We ran PBEsol on Nb$_{2}$TaK$_{3}$O$_{9}$ (space group P4/mmm) (+3.38% shear strain between [001] and [110]) and found that its energy relative to the unstrained structure is 4.346 meV/atom and its shear stress component is 3.261 GPa.
We ran PET-OMAD-S (machine-learned potential) on ordered Ge$_{0.875}$Si$_{0.125}$ (space group Amm2) (+4.5% shear strain between [001] and [100]) and found that its energy relative to the unstrained structure is 7.294 meV/atom and its shear stress component is 2.306 GPa.
When wurtzite AlN (+2.4% uniaxial strain along [1-100]) is calculated with r²SCAN, the energy relative to the unstrained structure is 6.341 meV/atom and the axial stress under uniaxial loading (tensile positive) is 8.373 GPa.
We ran LDA on CdAs$_{2}$O$_{6}$ (space group P$\bar{3}$1m) (+1.5% uniaxial strain along [0001]) and found that its energy relative to the unstrained structure is 1.154 meV/atom and its axial stress under uniaxial loading (tensile positive) is 2.262 GPa.